Simulation summary

Compound & Space group & Method & Remark & Result \\
\hline
AgCa2LiP2 & P-6m2 & SOGGA11 & - & cell volume V 127.5 Å³; number of atoms in the cell 6 \\
BiCsSe2 & R3m & PET-OMAD-S (machine-learned potential) & - & volume of the unit cell (hexagonal axes) 396.7 Å³; number of atoms in the cell 12 \\
Ni3W & Pm-3n & HISS & - & cell volume V (8 atoms) 91.83 Å³ \\
alpha-cristobalite silica & P41212 & non-SCC DFTB (tight binding) & - & cell volume 162.2 Å³; number of atoms in the cell 12 \\
N3Nb2Ta & I4/mmm & LAK & - & volume of the unit cell 133.2 Å³; number of formula units Z 2 \\
Ba2O9ScSrTi2 & P-3m1 & MACE-MPA-0 (machine-learned potential) & - & unit-cell volume 201.0 Å³; number of formula units Z 1; volume per atom 13.40 Å³ \\
Na2LiBiO4 & Fmmm & PBEsol & doubtful: it relaxed to a cell whose proportions differ from the given one's by over 8% & unit-cell volume (32 atoms) 410.5 Å³ \\
AsGa2N & R3m & PBE & - & volume of the unit cell (hexagonal axes, Z = 3) 209.2 Å³ \\
Cd2S2SeTe3Zn4 & Cm & HSE06 & - & unit cell volume 642.1 Å³; number of formula units Z 2; volume per atom 26.76 Å³ \\
C15 CaPd2 & Fd-3m & r2SCAN & - & volume of the conventional unit cell (Z = 8) 451.0 Å³; volume per atom 18.79 Å³ \\
gallium vanadate & P3121 & PBE+U & - & cell volume (Z = 3) 309.1 Å³ \\
Ir10TaTi & Pmmm & PBEsol & - & cell volume (12 atoms) 171.8 Å³ \\